Calculations on TiPdAu4 intermetallic (space group C2/m) with r²SCAN yield a hull distance of 44 meV per atom, a crystal binding energy relative to isolated atoms of 4.03 eV per atom, a D(EF) of 0.44 per eV per atom, a bare electronic specific heat coefficient γ of 6.18 mJ/(mol K²), a ρ of 15.74 g/cm^3 and a formation energy with SOC of -0.305 eV per atom. Calculations on Y2MnCo intermetallic (space group Amm2) with r²SCAN yield a hull distance of 113 meV per atom, a crystal binding energy relative to isolated atoms of 4.05 eV per atom, a D(EF) of 0.64 per eV per atom, a bare electronic specific heat coefficient γ of 6.00 mJ/(mol K²) and a ρ of 5.48 g/cm^3. Calculations on DyAu3Al7 intermetallic (space group R-3c) with r²SCAN (remark: 4f levels left out) yield a hull distance of 0.0 meV per atom, a D(EF) of 0.18 per eV per atom, a bare electronic specific heat coefficient γ of 4.6 mJ/(mol K²), a ρ of 7.99 g/cm^3 and a formation energy with SOC of -0.567 eV per atom. With r²SCAN, we obtain for CuMn3(PO4)4 (space group Pm) a hull distance of 36 meV per atom, a crystal binding energy relative to isolated atoms of 5.14 eV per atom, a D(EF) of 0.08 per eV per atom, a bare electronic specific heat coefficient γ of 4.3 mJ/(mol K²) and a ρ of 3.81 g/cm^3. Calculations on Ti2CoCu intermetallic (space group P4/mmm) with r²SCAN yield a hull distance of 56 meV per atom, a crystal binding energy relative to isolated atoms of 4.72 eV per atom, a D(EF) of 0.50 per eV per atom, a bare electronic specific heat coefficient γ of 4.68 mJ/(mol K²) and a ρ of 6.52 g/cm^3. With r²SCAN, we obtain for Y6Ni2Al (space group Immm) a hull distance of 0.0 meV per atom, a crystal binding energy relative to isolated atoms of 4.48 eV per atom, a D(EF) of 0.88 per eV per atom, a bare electronic specific heat coefficient γ of 18.63 mJ/(mol K²) and a ρ of 4.98 g/cm^3. With r²SCAN, we obtain for PrCdTl (space group P63/mmc) a hull distance of 53 meV per atom, a D(EF) of 0.50 per eV per atom, a bare electronic specific heat coefficient γ of 3.51 mJ/(mol K²), a ρ of 9.27 g/cm^3, a total magnetic moment μ_tot excluding 4f electrons of 0.28 μB per formula unit and a formation energy with SOC of -0.462 eV per atom. Calculations on HfTi2Ni3PdAs4 (space group Pm) with r²SCAN yield a hull distance of 37 meV per atom, a crystal binding energy relative to isolated atoms of 4.86 eV per atom, a D(EF) of 0.15 per eV per atom, a bare electronic specific heat coefficient γ of 3.8 mJ/(mol K²), a ρ of 8.35 g/cm^3 and a formation energy with SOC of -0.748 eV per atom. Calculations on PtCu2Au5 intermetallic (space group Pbam) with r²SCAN yield a hull distance of 26 meV per atom, a crystal binding energy relative to isolated atoms of 3.86 eV per atom, a D(EF) of 0.29 per eV per atom, a bare electronic specific heat coefficient γ of 5.52 mJ/(mol K²), a ρ of 17.15 g/cm^3 and a formation energy with SOC of -0.048 eV per atom. With r²SCAN, we obtain for HoNi2B2C (space group I4/mmm) a hull distance of 0.0 meV per atom, a D(EF) of 0.54 per eV per atom, a bare electronic specific heat coefficient γ of 7.68 mJ/(mol K²) and a ρ of 8.23 g/cm^3. With r2SCAN+rVV10, we obtain for the calcium yttrium antimonide Ca3YSb2 (space group Immm) a hull distance of 53 meV per atom, a crystal binding energy relative to isolated atoms of 3.77 eV per atom, a D(EF) of 0.45 per eV per atom, a bare electronic specific heat coefficient γ of 6.36 mJ/(mol K²), a ρ of 4.08 g/cm^3 and a formation energy with SOC of -1.002 eV per atom. Calculations on TiTaCrRu intermetallic (space group P4mm) with r²SCAN yield a hull distance of 78 meV per atom, a crystal binding energy relative to isolated atoms of 5.95 eV per atom, a D(EF) of 0.47 per eV per atom, a bare electronic specific heat coefficient γ of 4.40 mJ/(mol K²), a ρ of 10.74 g/cm^3 and a formation energy with SOC of -0.348 eV per atom. With r²SCAN, we obtain for the potassium palladium phosphide K3Pd3P2 (space group R-3m) a hull distance of 0.0 meV per atom, a crystal binding energy relative to isolated atoms of 3.21 eV per atom, a D(EF) of 0.47 per eV per atom, a bare electronic specific heat coefficient γ of 8.88 mJ/(mol K²) and a ρ of 4.36 g/cm^3. With r²SCAN, we obtain for La2Ag3Au2 intermetallic (space group C2/m) a hull distance of 7 meV per atom, a crystal binding energy relative to isolated atoms of 3.87 eV per atom, a D(EF) of 0.57 per eV per atom, a bare electronic specific heat coefficient γ of 9.45 mJ/(mol K²), a ρ of 10.13 g/cm^3 and a formation energy with SOC of -0.548 eV per atom. With r²SCAN, we obtain for CoNiRh14 intermetallic (space group Amm2) a hull distance of 37 meV per atom, a crystal binding energy relative to isolated atoms of 5.31 eV per atom, a D(EF) of 1.23 per eV per atom, a bare electronic specific heat coefficient γ of 46.4 mJ/(mol K²) and a ρ of 12 g/cm^3. Calculations on ZrIn3 intermetallic (space group Pm-3m) with r²SCAN yield a hull distance of 56 meV per atom, a crystal binding energy relative to isolated atoms of 3.50 eV per atom, a D(EF) of 0.49 per eV per atom, a bare electronic specific heat coefficient γ of 4.60 mJ/(mol K²) and a ρ of 8.07 g/cm^3. With r²SCAN, we obtain for the copper mercury manganese selenide Cu2HgMnSe4 (space group I-42m) a hull distance of 40 meV per atom, a crystal binding energy relative to isolated atoms of 3.07 eV per atom, a D(EF) of 0.37 per eV per atom, a bare electronic specific heat coefficient γ of 6.96 mJ/(mol K²), a ρ of 6.28 g/cm^3 and a formation energy with SOC of -0.374 eV per atom. Calculations on Cu3GeO4 (space group I-42m) with r2SCAN+U yield a hull distance of 107 meV per atom, a D(EF) of 0.18 per eV per atom, a bare electronic specific heat coefficient γ of 3.44 mJ/(mol K²) and a ρ of 5.78 g/cm^3. Calculations on SrRh2Ga2 intermetallic (space group I4/mmm) with r²SCAN yield a hull distance of 0.0 meV per atom, a crystal binding energy relative to isolated atoms of 4.43 eV per atom, a D(EF) of 0.26 per eV per atom, a bare electronic specific heat coefficient γ of 3.05 mJ/(mol K²) and a ρ of 7.47 g/cm^3. With r²SCAN, we obtain for Mg2CoRuGe2 (space group Ibam) a hull distance of 2 meV per atom, a crystal binding energy relative to isolated atoms of 3.99 eV per atom, a D(EF) of 0.30 per eV per atom, a bare electronic specific heat coefficient γ of 4.20 mJ/(mol K²) and a ρ of 5.98 g/cm^3. With r²SCAN, we obtain for Sc2CoPd intermetallic (space group Fm-3m) a hull distance of 50 meV per atom, a crystal binding energy relative to isolated atoms of 4.81 eV per atom, a D(EF) of 0.46 per eV per atom, a bare electronic specific heat coefficient γ of 4.36 mJ/(mol K²) and a ρ of 6.26 g/cm^3. With r²SCAN, we obtain for the erbium platinum silicide ErPt2Si (space group Pnma) (remark: 4f levels left out) a hull distance of 0.0 meV per atom, a D(EF) of 0.35 per eV per atom, a bare electronic specific heat coefficient γ of 3.32 mJ/(mol K²), a ρ of 14.21 g/cm^3 and a formation energy with SOC of -1.244 eV per atom. Calculations on Pd4Cu2Au5 intermetallic (space group C2/m) with r²SCAN yield a hull distance of 98 meV per atom, a crystal binding energy relative to isolated atoms of 3.79 eV per atom, a D(EF) of 0.41 per eV per atom, a bare electronic specific heat coefficient γ of 10.6 mJ/(mol K²), a ρ of 14.59 g/cm^3 and a formation energy with SOC of -0.037 eV per atom. Calculations on MnTaTe4 (space group P2/m) with r2SCAN+rVV10 yield a hull distance of 43 meV per atom, a crystal binding energy relative to isolated atoms of 4.01 eV per atom, a D(EF) of 0.38 per eV per atom, a bare electronic specific heat coefficient γ of 5.34 mJ/(mol K²), a ρ of 7.39 g/cm^3 and a formation energy with SOC of -0.379 eV per atom. With r²SCAN, we obtain for BaRh2Al3 intermetallic (space group Cmcm) a hull distance of 67 meV per atom, a crystal binding energy relative to isolated atoms of 4.75 eV per atom, a D(EF) of 0.43 per eV per atom, a bare electronic specific heat coefficient γ of 6.12 mJ/(mol K²) and a ρ of 5.97 g/cm^3. Calculations on La4Sb2PTe (space group P2/m) with r2SCAN+rVV10 yield a hull distance of 44 meV per atom, a crystal binding energy relative to isolated atoms of 5.25 eV per atom, a D(EF) of 0.28 per eV per atom, a bare electronic specific heat coefficient γ of 5.36 mJ/(mol K²), a ρ of 6.09 g/cm^3 and a formation energy with SOC of -1.684 eV per atom. Calculations on Co2IrPd intermetallic (space group R-3m) with r²SCAN yield a hull distance of 89 meV per atom, a crystal binding energy relative to isolated atoms of 5.09 eV per atom, a D(EF) of 1.03 per eV per atom, a bare electronic specific heat coefficient γ of 9.72 mJ/(mol K²), a ρ of 13.29 g/cm^3 and a formation energy with SOC of 0.077 eV per atom. With r²SCAN, we obtain for HfPd14Al intermetallic (space group P4/mmm) a hull distance of 37 meV per atom, a crystal binding energy relative to isolated atoms of 4.60 eV per atom, a D(EF) of 0.84 per eV per atom, a bare electronic specific heat coefficient γ of 31.5 mJ/(mol K²), a ρ of 11.67 g/cm^3 and a formation energy with SOC of -0.390 eV per atom. With r²SCAN, we obtain for SrMg5Au2 intermetallic (space group Immm) a hull distance of 13 meV per atom, a crystal binding energy relative to isolated atoms of 2.61 eV per atom, a D(EF) of 0.48 per eV per atom, a bare electronic specific heat coefficient γ of 8.96 mJ/(mol K²), a ρ of 5.28 g/cm^3 and a formation energy with SOC of -0.476 eV per atom. Calculations on ScTiN2 (space group P4/mmm) with r²SCAN yield a hull distance of 37 meV per atom, a crystal binding energy relative to isolated atoms of 6.60 eV per atom, a D(EF) of 0.28 per eV per atom, a bare electronic specific heat coefficient γ of 2.64 mJ/(mol K²) and a ρ of 4.85 g/cm^3. With r2SCAN+rVV10, we obtain for the nickel platinum telluride NiPtTe3 (space group R-3m) a hull distance of 37 meV per atom, a crystal binding energy relative to isolated atoms of 4.01 eV per atom, a D(EF) of 0.37 per eV per atom, a bare electronic specific heat coefficient γ of 4.35 mJ/(mol K²), a ρ of 9.22 g/cm^3 and a formation energy with SOC of -0.286 eV per atom. With r²SCAN, we obtain for Mn2Fe3Ge (space group I41/amd) a hull distance of 85 meV per atom, a crystal binding energy relative to isolated atoms of 4.07 eV per atom, a D(EF) of 0.52 per eV per atom, a bare electronic specific heat coefficient γ of 7.32 mJ/(mol K²) and a ρ of 7.84 g/cm^3.